Calculated properties

## Ti2Nb2VB6 (titanium niobium vanadium boride) in Cmmm, no. 65
r²SCAN results
bulk resistivity times mean free path along the axis where the product is largest: 37.4 ×10⁻¹⁶ Ω m²

## Ni2CuSb in I4/mmm
r²SCAN results
wavelength of the reflectance dip: 640 nm
reflectance at the dip: 26 %